| compound | space group | functional | valence-band deformation potential [eV] |
|---|---|---|---|
| Cu2CdSiSe2S2 | C2 | strained cells' levels (r2SCAN, without spin-orbit coupling) | 1.2 |
| Zn2SnGeP4 | I-4, tetragonal | strained cells' levels (r2SCAN, without spin-orbit coupling) | 1.8 |
| MgCdZn2Te4 | I-42m, tetragonal | strained cells' levels (r2SCAN, without spin-orbit coupling) | 1.3 |